Computed values

r²SCAN+U predicts that Ni(VO)2(PO4)2 in P21/c, no. 14 (calculated at 300 K) has a frequency below which phonons contribute 50% of κL of 70 cm⁻¹ and a frequency below which phonons contribute 90% of κL of 214 cm⁻¹. r²SCAN+rVV10 predicts that PdSe6Br2 in P-1 (at 300 K) has a frequency below which phonons contribute 50% of κL of 31 cm⁻¹ and a frequency below which phonons contribute 90% of κL of 90 cm⁻¹.